Ag2MgGeTe4 in No. 82
functional: r²SCAN's bands fitted to HSE06's (with spin-orbit coupling)
band gap of the bands used, in HSE06 with spin-orbit coupling: 0.96 eV

Ga2MoO6 in No. 136
functional: r²SCAN's bands fitted to HSE06's (with spin-orbit coupling)
band gap of the bands used, in HSE06 with spin-orbit coupling: 2.10 eV

Sb2TeS2 in No. 160
functional: r²SCAN's bands fitted to HSE06's (with spin-orbit coupling)
band gap of the bands used, in HSE06 with spin-orbit coupling: 0.47 eV